Computed values

At the r²SCAN level, NaKO [Pnma] shows a magnetic moment of 0.00 μB per formula unit. At the r²SCAN+rVV10 level, Mo₂O₆·H₂O [R3] shows a magnetic moment of 0.00 μB per formula unit. According to r²SCAN, W₈Ti [R3̄] has a magnetic moment of 0.00 μB per formula unit. According to WC, Al₃MgEu [I4̄m2] (remark: another spin order may be lower) has a magnetic moment of 6.94 μB per formula unit.